First-principles data

When VMn2SbTe5 [P3m1] is calculated with LDA (remark: another spin order may be lower), the net magnetic moment is 11.63 μB per formula unit. When NiMg2Nd [Cmcm] is calculated with r²SCAN (remark: 4f moments left out), the magnetic moment is 0.00 μB per formula unit. We ran PBE+U on EuB4O7 [Pmn21] and found that its magnetic moment is 7.00 μB/formula unit. We ran r²SCAN on Pd12MnZr3 [P4/mmm] and found that its total magnetic moment is 0.00 μB/formula unit. We ran r²SCAN on Be2SrBaSi2 [P-3m1] and found that its total spin moment per formula unit is 0.00 μB. When RbSbO3 [P-31c] is calculated with r²SCAN, the total spin moment per formula unit is 0.00 μB. When CeRh3 [Pm-3m] is calculated with vdW-DF-cx, the magnetic moment is 0.00 μB/formula unit. We ran r²SCAN+U on Ce2SeF4 [R-3m] and found that its magnetic moment is 0.00 μB per formula unit. When FeCoSr4N4 [P4/mmm] is calculated with r²SCAN, the magnetic moment per formula unit is 0.00 μB. When Ga2Mg5La10Ge3O29 [P1] is calculated with r²SCAN+U, the magnetic moment is 0.00 μB/formula unit. When PuLiCs2Cl6 [Fm-3m] is calculated with r²SCAN+rVV10, the total magnetic moment is 5.0 μB/formula unit. We ran PBEsol on B2 cobalt monosilicide and found that its total spin moment is 0.47 μB per formula unit. When AlZnPSe [R3m] is calculated with HSEsol, the magnetic moment per formula unit is 0.00 μB. When PI3Cl6 [P1] is calculated with r²SCAN+D4, the net magnetic moment is 0.00 μB per formula unit. When CuRbSe [Pmma] is calculated with r²SCAN+rVV10, the total magnetic moment is 0.00 μB/formula unit. We ran optB86b-vdW on In3Rh2Fe [P4/mmm] (remark: not the ground state) and found that its total magnetic moment is 2.11 μB per formula unit.